compound  symmetry  method  remark  result
In2MoN2  P63/mmc  r²SCAN  -  net magnetic moment per formula unit 0.00 μB
monoclinic Fe2W2MoO12  C2/c  r²SCAN+U  -  total magnetic moment 0.00 μB/formula unit
trigonal Mn2Rh3Sb  P-3m1  r²SCAN  -  net magnetic moment 10.00 μB/formula unit
tetragonal Ti3Pd2Zn  P4mm  PBEsol+SOC  -  magnetic moment 0.63 μB/formula unit
monoclinic AgCu2FeF7  C2/c  PBE+U  -  net moment per formula unit 0.00 μB
YB12  Fm-3m  r²SCAN  -  total spin moment per formula unit 0.00 μB
YbOBr  Pmmn  r²SCAN+D4  the magnetic order is undecided  net moment 1.00 μB per formula unit
cubic Cs3Sb  Fm-3m  PBE  -  total magnetic moment per formula unit 0.00 μB
orthorhombic IrSiO4  Pmma  r²SCAN  the magnetic order is undecided  magnetic moment per formula unit 0.00 μB
trigonal Zr7Ga4C5  P-3m1  r²SCAN  -  net magnetic moment per formula unit 0.00 μB
cubic Ti3Pt4Sb4  P-43m  r²SCAN  -  magnetic moment 0.00 μB per formula unit
cubic MnZn3S4  Pm-3m  LDA  another spin order may be lower  magnetic moment 4.30 μB/formula unit